When Hg₂SrBaO₄ (C2/m) is calculated with HSEsol, the theoretical least direct gap is 3.95 eV, the density is 6.72 g/cm³ and the energy above competing phases is 7 meV/atom.

When La2BeO4 (Pnma) is calculated with r2SCAN, the electronic permittivity is 3.74, the lowest optical vibration at Γ is 65 cm⁻¹, the highest vibration at Γ, with the longitudinal shift is 1037 cm⁻¹ and the mean frequency of the polar vibrations is 202 cm⁻¹.

We ran PET-OMAD-S (machine-learned potential) on CuAu3 (Pm-3m) and found that its longitudinal speed of sound in a polycrystal is 3.413 km/s, its transverse speed of sound in a polycrystal is 1.410 km/s and its elastic Debye temperature is 190.0 K.

When L12 ZrIr3 (Pm-3m) is calculated with PBEsol, the elastic constant C44 is 220.9 GPa, the Poisson's ratio (Hill average) is 0.264, the longitudinal speed of sound in a polycrystal is 5.364 km/s, the transverse speed of sound in a polycrystal is 3.036 km/s and the elastic Debye temperature is 405.4 K.

When AlBNAs (R3m) is calculated with PBEsol (remark: without LO-TO splitting), the highest zone-center phonon frequency is 866 cm⁻¹.

We ran PBEsol on ordered Sc₀.₅In₀.₅N (P4/mmm) (at 12 GPa) and found that its lattice constant a is 3.164 Å, its lattice constant c is 4.517 Å, its density is 6.896 g/cm³, its mean distance to the nearest neighbour is 2.237 Å, its shortest distance from N to its first shell of neighbours is 2.237 Å and its longest distance from N to its first shell of neighbours is 2.259 Å.

When a nanosheet of SnSSe (P6₃mc) (4 layers) is calculated with PBE+D3(BJ), the cleavage energy is 0.36 J/m².

We ran r2SCAN on NaAs (P2₁2₁2₁) and found that its net magnetic moment is 0.00 μB per atom.